With HSE06 hybrid DFT, we obtain for AgCuAlInTe4 [I-4] a unit cell volume of 491.8 Å³ and a number of formula units Z of 2.

With PET-OMAD-S (machine-learned potential), we obtain for tetragonal yttrium sulfofluoride a unit cell volume (Z = 2) of 94.44 Å³.

Calculations on CoO2 [C2/m] with r²SCAN+U yield a unit cell volume (Z = 8) of 251.0 Å³.

With MACE-MPA-0+D3(BJ) (machine-learned potential), we obtain for ordered Zn0.5Cd0.5Bi2O6 [No. 6] a unit cell volume (18 atoms) of 254.3 Å³ and a volume per atom of 14.13 Å³.

Calculations on Sr6Si5N2 [No. 59] with r2SCAN meta-GGA yield a unit cell volume of 641.2 Å³ and a number of formula units Z of 2.

With HSE06 hybrid DFT, we obtain for Li2LaAlO4 [No. 121] a unit cell volume (Z = 2) of 178.7 Å³ and a volume per atom of 11.17 Å³.

Calculations on protactinium(IV) bromide (PaBr4) [No. 141] with SevenNet-l3i5 (machine-learned potential) yield a unit cell volume of 655.7 Å³, a number of formula units Z of 4 and a volume per atom of 32.78 Å³.

Calculations on Sc5BSe4 [No. 87] with r2SCAN meta-GGA yield a unit cell volume (Z = 2) of 389.4 Å³ and a volume per atom of 19.47 Å³.

Calculations on ordered Cs2Zn0.5Hg0.5Cl4 [No. 6] with DFT (PBEsol) yield a unit cell volume of 479.4 Å³ and a number of atoms in the cell of 14.

With PET-MAD-S 1.6 (machine-learned potential), we obtain for elpasolite Rb2KInF6 a unit cell volume of 758.9 Å³ and a number of atoms in the cell of 40.

With r2SCAN meta-GGA, we obtain for BaAl2SnO6 [No. 123] a unit cell volume (10 atoms) of 106.6 Å³ and a volume per atom of 10.66 Å³.

Calculations on CaSnCdO3 [No. 99] with DFT-LDA yield a unit cell volume of 185.6 Å³ and a number of atoms in the cell of 12.

With DFT (PBE), we obtain for α-diiron trioxide a unit cell volume (hexagonal axes, Z = 6) of 305.2 Å³.

Calculations on LaFeSi2 [No. 63] with r2SCAN meta-GGA yield a unit cell volume (16 atoms) of 297.6 Å³.

Calculations on ordered Sn2.25Si0.75O4 [No. 21] with MACE-MPA-0 (machine-learned potential) yield a unit cell volume of 834.8 Å³ and a number of atoms in the cell of 56.

With r2SCAN meta-GGA, we obtain for Cu2BiScSe4 [No. 25] a unit cell volume (Z = 1) of 208.0 Å³.

Calculations on Ba2MgH6 [No. 164] with DFT (PBEsol) yield a unit cell volume (Z = 1) of 121.1 Å³ and a volume per atom of 13.46 Å³.

Calculations on RuPt2 [No. 139] with r2SCAN meta-GGA yield a unit cell volume (Z = 2) of 88.14 Å³.

Calculations on Ba3SiI2 [No. 70] with r²SCAN+rVV10 yield a unit cell volume of 4163 Å³ and a number of atoms in the cell of 96.

With PBE+D3, we obtain for BaMgF4 [Cmc21] a unit cell volume (Z = 4) of 355.9 Å³ and a volume per atom of 14.83 Å³.

With r²SCAN+U, we obtain for LiBe2CrO4 [No. 156] a unit cell volume of 64.72 Å³ and a number of atoms in the cell of 8.

With r2SCAN meta-GGA, we obtain for Ga2SiSe [No. 122] a unit cell volume of 370.1 Å³, a number of formula units Z of 4 and a volume per atom of 23.13 Å³.

Calculations on Mg2In3As3 [No. 99] with PET-OMat-S (machine-learned potential) (remark: doubtful: it relaxed to a cell whose proportions differ from the given one's by over 8%) yield a unit cell volume (Z = 1) of 179.3 Å³ and a volume per atom of 22.41 Å³.

With HSE06 hybrid DFT, we obtain for LiScTaCoCu2Al3 [No. 6] a unit cell volume of 136.1 Å³, a number of formula units Z of 1 and a volume per atom of 15.12 Å³.